First-principles data

| formula | space group | theory | result |
|---|---|---|---|
| intermetallic YZrGa₃ | No. 63 | DFT-r2SCAN | unit cell volume (20 atoms) 402.4 Å³; volume per atom 20.12 Å³ |
| Ti₄C₃O | No. 166 | DFT-r2SCAN | cell volume (hexagonal axes, Z = 3) 242.6 Å³; volume per atom 10.11 Å³ |